Computed values

Crystal, Space group, System, Theory, Azimuthally averaged tensile surface stress [N/m]
LaCo2AsN, "Cmcm, orthorhombic", "(112) surface plane, Co-terminated, with As beneath", DFT (r2SCAN), 0.5
SmAu2In, "Fm-3m, cubic", "(111) surface plane, terminated by a half layer of In, with Au beneath", DFT (r2SCAN), 0.6
Ca5Ag3, "I4/mcm, tetragonal", "(001) surface plane, terminated by a half layer of Ag, with 2 Ca beneath", DFT (r2SCAN), -0.2
La4PTe2S, "P2/m, monoclinic", "(001) surface plane, terminated by a half layer of Te, with 2 La beneath", r²SCAN+rVV10, 0.7